Computed values

According to Boltzmann equation in PET-MAD, on a structure that the potential relaxed and DFT didn't, thallic fluoride (TlF3) (space group Pnma) (temperature: 300) has a ratio of coherences' conductivity κC to total lattice thermal conductivity at room temperature (Boltzmann equation, machine-learned force field) of 17.41 %, a MLIP-BTE ratio of four-phonon to total scattering for heat-conducting modes at room temperature of 8.2 %, a mean free path above which phonons carry half of the heat at room temperature (Boltzmann transport, machine-learned potential) of 7.7 nm, a MLIP lattice thermal conductivity in the a direction at room temperature from the phonon BTE of 3.02 W m-1 K-1, a b-axis lattice thermal conductivity at room temperature (machine-learned interatomic potential, phonon BTE) of 2.09 W m-1 K-1 and a lattice thermal conductivity along [001] at room temperature obtained by solving the BTE with MLIP force constants of 2.10 W m-1 K-1.